Calculated properties

Task: estimate the r2SCAN result for SrAuBi (space group P-6m2).
Answer: bulk modulus 46 GPa

Q: What does r2SCAN+rVV10 give for Na2BiAs (space group P2_1/c)?
A: The modulus of rigidity (G) is 11 GPa and the Young's modulus E is 28.5 GPa.

Task: estimate the r2SCAN result for La2Zn2I (space group R-3m).
Answer: cell volume per atom 28.9 Å³ per atom

Task: estimate the PET-OMAD-S (machine-learned potential) result for α-caesium chloride (at 3 GPa).
Answer: bulk modulus 33 GPa
Experiment gives CsCl (cubic, Pm-3m) at ambient pressure a bulk modulus of 18 GPa (polycrystal, 293 K).